First-principles data

We ran r2SCAN+rVV10 on Cs2SrMgF6 [Pm-3m] and found that its total spin moment is 0.00 μB/formula unit.